Compound	Symmetry	System	Method	Result
Ba7Cl2F12	P-6	electrons	HSE06 + SOC	Seebeck coefficient at 300 K and a carrier concentration of 1e+18 cm⁻³ -436 μV K⁻¹; Seebeck coefficient at 300 K and a carrier concentration of 1e+19 cm⁻³ -243 μV K⁻¹; Seebeck coefficient at 300 K and a carrier concentration of 1e+20 cm⁻³ -86 μV K⁻¹; Seebeck coefficient at 300 K and a carrier concentration of 1e+21 cm⁻³ -7 μV K⁻¹
Ta$_{2}$RuRh	I4/mmm	-	r²SCAN	shear modulus μ 64.1 GPa; Young's modulus 178 GPa; Poisson's ratio 0.39; calculated density 14.9 g/cm^3; bulk modulus (K) 260 GPa; universal anisotropy index (5G_V/G$_{R}$ + K$_{V}$/K$_{R}$ − 6) 0.36